At the PBEsol level, tetragonal aluminum monoxycarbide (P-4m2) shows a harmonic average of the effective mass of holes over crystal directions of 0.691 m_0, a shear modulus (VRH average) of 92.04 GPa, a VRH-averaged elastic modulus E of 230.7 GPa, a single-crystal elastic constant C11 of 325.6 GPa and a single-crystal elastic constant C12 of 78.83 GPa. At the HISS level, a Br_O center in rutile titanium dioxide (P42/mnm) (12.5% Br) shows a theoretical E_gap (HOMO-LUMO) of 1.667 eV, a total spin magnetic moment of the cell of 1 μ_B and a largest atomic spin magnetic moment of 0.348 μ_B.